Computed values

crystal	symmetry	case	theory	remark	result	lab value
wurtzite BP	P6$_3$mc	+0.8% biaxial strain parallel to (11$\bar{2}$0)	DFT-LDA	-	direction-averaged hole mass m$_h$ (harmonic mean) 0.365 m_0	-
FeAs2	Pnnm	-3% uniaxial strain along [100]	DFT (PBEsol)	doubtful: the gap is so narrow that the bands may be inverted	direction-averaged hole mass m$_h$ (harmonic mean) 1.710 m_0	-
Cu$_2$O	Pn$\bar{3}$m	+1% biaxial strain parallel to (001)	PBE+D3	-	direction-averaged hole mass m$_h$ (harmonic mean) 0.361 m_0	unstrained Cu2O (Pn-3m): hole mass = 0.61 m_e
ordered AlP$_{0.5}$Sb$_{0.5}$	P$\bar{4}$m2	+1.5% uniaxial deformation along [001]	WC	-	direction-averaged hole mass m$_h$ (harmonic mean) 0.232 m_0	-
ScNiSb	F-43m	on the lattice of LuNiSb	WC	doubtful: the gap is so narrow that the bands may be inverted	direction-averaged hole mass m$_h$ (harmonic mean) 0.329 m_0	-
MgZn$_2$S$_2$Se	I$\bar{4}$m2	-	GLLB-SC	-	direction-averaged hole mass m$_h$ (harmonic mean) 0.504 m_0	-
YAlN$_2$	P3m1	-3% biaxial strain parallel to (0001)	DFT-LDA	-	direction-averaged hole mass m$_h$ (harmonic mean) 0.976 m_0; energy difference ΔE with respect to the unstrained lattice 14.29 meV/atom; avg. in-plane stress (+ = tension) -5.867 GPa	-
GaCdInO$_4$	R3m	under an applied pressure of 7.5 GPa	PBE+D3(BJ)	doubtful	direction-averaged hole mass m$_h$ (harmonic mean) 1.159 m_0	-
Sc$_2$GaN$_3$	Immm	-	DFT (PBEsol)	-	direction-averaged hole mass m$_h$ (harmonic mean) 0.441 m_0; G$_{Hill}$ 128.5 GPa; Young's modulus E in the Hill approximation 320.9 GPa; Poisson's ratio from the Hill-averaged bulk and shear moduli 0.249; longitudinal sound speed in the polycrystalline material 8.556 km/s	-
CsAu	Pm$\bar{3}$m	-1.2% uniaxial deformation along [001]	PBE+D3(BJ)	-	direction-averaged hole mass m$_h$ (harmonic mean) 0.168 m_0; energy difference ΔE with respect to the unstrained lattice 0.279 meV/atom; uniaxial stress σ (positive in tension) -0.182 GPa	-
Li$_6$NBr$_3$	I4/m	-3% uniaxial deformation along [100]	DFT (PBE)	doubtful	direction-averaged hole mass m$_h$ (harmonic mean) 2.324 m_0	-
In$_2$AlP$_2$As	P3m1	-1.5% biaxial strain parallel to (0001)	DFT-LDA	-	direction-averaged hole mass m$_h$ (harmonic mean) 0.148 m_0	-